Computed values

| crystal | symmetry | system | theory | remark | result |
|---|---|---|---|---|---|
| O₉Se₃Te | #9 | electrons | HSE06+SOC | - | thermopower S with 1e+18 carriers/cm³ at 300 K -618 μV K⁻¹; thermopower S with 1e+19 carriers/cm³ at 300 K -420 μV K⁻¹; thermopower S with 1e+20 carriers/cm³ at 300 K -226 μV K⁻¹; thermopower S with 1e+21 carriers/cm³ at 300 K -63 μV K⁻¹ |
| BaNiS3 | P63/mmc | - | PBEsol+DMFT | - | maximum dynamically screened moment of a d shell in the paramagnetic state 0.031 Bohr magnetons; largest instantaneous d-shell magnetic moment 1.103 Bohr magnetons |
| cubic gallium monophosphide | - | Ga_P | r2SCAN with HSE06 band edges | - | unpaired electron number in the q = +2 state 0.00; unpaired electron number in the q = +1 state 1; unpaired electron number in the q = 0 state 0.00; unpaired electron number in the q = -1 state 1; unpaired electron number in the q = -2 state 0.00 |
| NiPtSi₂ | #11 | - | DFT (r2SCAN) | - | mean atomic volume 13.5 Å^3/atom |
| Hf₂N₂Ti | #12 | - | DFT (r2SCAN) | - | Drude plasma frequency calculated with r2SCAN 3.38 eV; 300 K resistivity of 8-nm-wide square nanowires calculated with the r²SCAN functional 46.7 μΩ-cm; ρph(77 K) from Ziman's formula with r2SCAN 4.16 μΩ-cm; electron transport lifetime τtr at 300 K (Drude model, r2SCAN) 11.7 fs; phonon-limited temperature coefficient of resistivity α (r2SCAN, 300 K) 0.426 % per K; electrical resistivity anisotropy ratio (max/min) 2.42 |
| GeTe (germanium(II) telluride) | #63 | - | r2SCAN+rVV10 | - | electron band mass 0.13 mₑ |
| MgTiRhIn | F-43m | - | DFT (r2SCAN) | - | density of states effective mass for electrons 2.7 mₑ; effective density of states in the conduction band at 300 K 1.1e+20 per cm³; energy separation to the next conduction band 0.52 eV; hole mass 1.2 mₑ; m*_DOS,h 6.7 mₑ; effective density of states at the valence band edge at 300 K 4.4e+20 per cm³ |
| O (oxygen) | #136 | at 2 gigapascals | r2SCAN+D3(BJ) | - | magnetization M 1.00 μ_B/atom |
| sodalite-type ClGa₃Li₄O₁₂Si₃ | - | - | DFT (r2SCAN) | - | distance to the convex hull 5 meV atom⁻¹; atomisation energy per atom 5.34 eV per atom; volumetric mass density 2.97 g/cm³ |
| Ir₂PtZn₄ | #65 | - | DFT (r2SCAN) | - | average QTAIM atomic volume of Ir 19.1 Å3; average QTAIM atomic volume of Pt 19.3 Å3; average QTAIM atomic volume of Zn 11.9 Å3 |
| PbTiAlSnO6 | Pm | - | DFT (PBEsol) | - | mean atomic volume 12.2 Å^3/atom |
| TaB(010) (Cmcm)/ScPO₄(110) (I4₁/amd) interface | - | - | r2SCAN+rVV10 | this method failed a lab check: work of separation | work of separation 1.76 J/m^2 |